Computed values

C4H6CdClN2O4P [P-1] | r²SCAN+rVV10 | isochoric heat capacity (50 K) 49 J/(mol K) | isochoric heat capacity (100 K) 108 J/(mol K) | isochoric heat capacity (200 K) 175 J/(mol K) | isochoric heat capacity (298 K) 226 J/(mol K) | isochoric heat capacity (600 K) 331 J/(mol K) | isochoric heat capacity (1000 K) 391 J/(mol K)